Simulation summary

Formula, Symmetry, Functional, Result
La2Ni2GeAs, P-6m2, HSE, unit cell volume (Z = 1) 125.0 Å³
ScInN₂, "P3̄m1, No. 164", PET-OMAD-S (machine-learned potential), unit cell volume 142.2 Å³; number of formula units Z 3
MoS2, R-3m, rVV10, "conventional cell volume (hexagonal axes, 9 atoms) 165.4 Å³"
Ti2CuAl, Pmmm, r²SCAN, conventional cell volume (Z = 1) 60.14 Å³
Y4SnSbSe2, P2/m, vdW-DF2, unit cell volume 234.6 Å³; number of formula units Z 1
MgCdZnSe3, Cm, PET-OMAD-S (machine-learned potential), unit cell volume (Z = 2) 305.5 Å³
LiFeBr3, Ama2, r2SCAN+U+rVV10, volume of the unit cell (Z = 4) 483.4 Å³; volume per atom 24.17 Å³
LiTiZnGa, "Pmmm, No. 47", r2SCAN+D3(BJ)-ATM, unit cell volume (Z = 1) 59.26 Å³
PdCd, Pm-3m, r²SCAN, volume of the conventional unit cell (Z = 1) 33.93 Å³; volume per atom 16.97 Å³
ordered Cd₀.₅Hg₀.₅S, "P6̄m2, No. 187", rev-vdW-DF2, volume of the conventional unit cell (8 atoms) 226.7 Å³
periclase (magnesium oxide), -, r²SCAN, unit cell volume (Z = 4) 73.78 Å³; volume per atom 9.222 Å³
GdAgSe₂, "I4₁md, No. 109", MACE-MPA-0 (machine-learned potential), unit cell volume (Z = 4) 408.4 Å³
ZrNb₃O₈, "C222, No. 21", GGA-PBEsol, cell volume V 292.8 Å³; number of atoms in the cell 24; volume per atom 12.20 Å³
Ca₅Cd₃Br₁₆, "Cm, No. 8", r2SCAN+rVV10, unit cell volume 1507 Å³; number of atoms in the cell 48
SrAu4Bi4, I4/m, LDA, unit cell volume 464.6 Å³; number of atoms in the cell 18
TaRu₂Ti, "Fm3̄m, No. 225", SOGGA11, cell volume (16 atoms) 246.9 Å³; volume per atom 15.43 Å³
MoRu, "P3̄m1, No. 164", r2SCAN+SOC, volume of the conventional unit cell 117.6 Å³; number of formula units Z 4
hexagonal-diamond germanium, "P6₃/mmc, No. 194", PET-MAD-S 1.6 (machine-learned potential), volume of the conventional unit cell (4 atoms) 92.12 Å³; volume per atom 23.03 Å³
ScZrRuPt, "I4̄m2, No. 119", HSE, unit cell volume 139.0 Å³; number of atoms in the cell 8
Fe5Co4Pt, P4/mmm, GGA-PBEsol, conventional cell volume (Z = 1) 114.5 Å³; volume per atom 11.45 Å³
Cs₂AgLaCl₆, "Fm3̄m, No. 225", r2SCAN+rVV10, unit cell volume (Z = 4) 1288 Å³
CaRuAl₄Si₂, "P4/mmm, No. 123", r²SCAN, unit cell volume 142.4 Å³; number of atoms in the cell 8
SbSI, Pnma, PBE+D3(BJ), volume of the conventional unit cell (12 atoms) 345.5 Å³
TbRh₂Ge₂, "I4/mmm, No. 139", r²SCAN, volume of the conventional unit cell 174.0 Å³; number of atoms in the cell 10
MnCoGa, "I4mm, No. 107", GGA-PBEsol, unit cell volume 72.55 Å³; number of atoms in the cell 6; volume per atom 12.09 Å³
FeAlO(PO₄), "P2₁/c, No. 14", r2SCAN+U, unit-cell volume 409.6 Å³; number of atoms in the cell 32; volume per atom 12.80 Å³
Ca₃MnO₄, "Pm3̄m, No. 221", GGA-PBEsol, unit cell volume (8 atoms) 102.5 Å³; volume per atom 12.81 Å³
rutile SnO2, P42/mnm, PBE+D3, cell volume V (Z = 2) 76.29 Å³; volume per atom 12.71 Å³
ordered Cd₀.₅Zn₀.₅Te, "R3m, No. 160", SG4, volume of the conventional unit cell (hexagonal axes) 743.1 Å³; number of atoms in the cell 24; volume per atom 30.96 Å³
chalcopyrite silver gallium telluride, -, GGA-PBEsol, unit cell volume (Z = 4) 489.7 Å³; volume per atom 30.61 Å³
Zr₃NiPt₂Al₃, "P6̄2m, No. 189", r²SCAN, unit cell volume 154.2 Å³; number of formula units Z 1
pyrite-type magnesium peroxide, -, r²SCAN, conventional cell volume (Z = 4) 112.9 Å³